DFT results

Na3Sr2TaO6 (C2/m) / r2SCAN / energy above hull: 22 meV/atom / cohesive energy: 5.30 eV/atom / density: 5.05 g/cm³ / formation energy with spin-orbit coupling: -2.649 eV/atom
AlB2-type ZrB2 (P6/mmm) / optB86b-vdW / bulk modulus: 242 GPa [measured: bulk modulus = 218 GPa]
Bi₂LiO₆Pd (R3) / HSE06 / calculated band gap: 1.16 eV
ZrGaSi (Cmcm) / r2SCAN / elastic constant (C11): 214 GPa / elastic constant (C12): 67.4 GPa / elastic constant (C13): 113 GPa / elastic constant (C22): 165 GPa / elastic constant (C23): 62.8 GPa / elastic constant (C33): 230 GPa
Ca₂IrNi (R3m) / r²SCAN+rVV10 / resistivity times mean free path along worst axis: 53.2 ×10⁻¹⁶ Ω m²
Na(110) on a hexagonal MoS₂(0001) substrate / r²SCAN+rVV10 / shortest distance across: 2.72 Å / interface dipole: -1.75 eV
C₃HfZr₂ (P-3m1) / MACE-MPA-0 (machine-learned potential) / volume: 13.0 Å³ per atom
Cr₈Fe₃MgO₁₆ (P-4m2) / r²SCAN+U and HSE06 / largest longitudinal e: 0.09 C/m² / largest longitudinal d: 0.5 pC/N / largest shear d: 1.4 pC/N / size of hydrostatic d: 0.0 pC/N / largest longitudinal g: 4.3 mV m/N / largest thickness coupling k2: 0.0 %
KDyS₂(0001)/Ba₃As₁₄(010) / r²SCAN+rVV10 with HSE06 band edges (remark: 4f levels left out) / valence offset (film less substrate): 1.17 eV / conduction offset (film less substrate): 2.57 eV
MgAlBO4 (Pnma), (121) surface, ending in O (out of Mg2BO3) over half a plane of O, 3 O, Mg2BO2 (out of Mg2BO3) and Al4B2O2 / r2SCAN / surface energy: 1.64 J/m²
P4/nbm BaAl2Te4(100) on R-3m AgInO2(01-12) / r²SCAN+rVV10 with HSE06 band edges / valence offset (film less substrate): 1.12 eV / conduction offset (film less substrate): 1.51 eV
OS₂Sr₃ (C2/c) / r²SCAN shifted to the HSE06 gap / onset of direct absorption at 1 per μm: 3.98 eV / calculated onset above band gap: 0.36 eV / onset of direct absorption at 10 per μm: 4.34 eV / direct absorption at 589 nm: 0.00 per μm / efficiency of an ideal solar cell 0.5 μm thick by direct absorption: 0.0 %
AlBP₂ (P3m1) / PBEsol / volume: 15.8 Å³ per atom
BeBr₂ (Ibam) / r2SCAN / Frohlich coupling (hole): 2.1 / Frohlich coupling (electron): 0.85
HfNi₂Sn₂Zr (Pm) / r2SCAN / electron mass (along b): 0.58 m_e / electron mass (across that direction): 0.59 m_e
NpSb (P4/mmm) / r²SCAN+rVV10 / mean Bader charge (Np): 1.16 e / mean Bader charge (Sb): -1.16 e
CaF₂(111)/Bi₂O₂Se(101) / r²SCAN+rVV10 with HSE06 band edges / valence offset (film less substrate): -5.07 eV / conduction offset (film less substrate): 3.47 eV
TcAu2Tl5 (P4/nmm) / r2SCAN / formation energy: 0.21 eV per atom
LaRuO4F (C2/m) / r2SCAN / electron mass (along c): 9.6 m_e / electron mass (along b): 12 m_e
ScSe₄Te (C2/m) / r²SCAN+rVV10 / states at Fermi level with spin-orbit coupling: 0.45 per eV per atom
GaLaRh₂Si (I4mm) / r2SCAN / interband ε2 (0.5 eV): 25 / interband ε2 (0.75 eV): 32 / interband ε2 (1 eV): 34 / interband ε2 (1.25 eV): 22 / interband ε2 (1.5 eV): 17 / interband ε2 (2 eV): 15
Mg₂S₃Sr (P-3m1), V_S defect, site 1b at 0 0 0.5 / DD-RSH-CAM (remark: further charges may be stable) / transition level above valence band (+2/+1): 2.76 eV / transition level below conduction band (+2/+1): 1.43 eV / transition level above valence band (+1/0): 3.12 eV / transition level below conduction band (+1/0): 1.07 eV
Se₄SnSr₃ (Pmm2), holes / r²SCAN with spin–orbit coupling (remark: The undoped crystal's own electrons and holes change the coefficient by 10 μV/K or more up to 10¹⁸ per cm³ at 900 K, and the second set's often at heavier doping and lower temperature too. Those values hang on the gap, and on giving electrons and holes the same relaxation time. r2SCAN usually makes a gap too narrow. HSE06 gives these bands a gap of 0.98 eV) / highest power factor over relaxation time (300 K): 4.6 ×10¹⁰ W/(m K² s) / highest power factor over relaxation time (600 K): 12 ×10¹⁰ W/(m K² s) / highest power factor over relaxation time (900 K): 21 ×10¹⁰ W/(m K² s)
CaI₈Na₆ (Fm-3m), at 300 K / r²SCAN+rVV10 / cubic forces at classical thermal displacements percent of harmonic: 30 / four phonon percent of heat carrying phonons scattering: 18 / tunnelling percent of conductivity: 14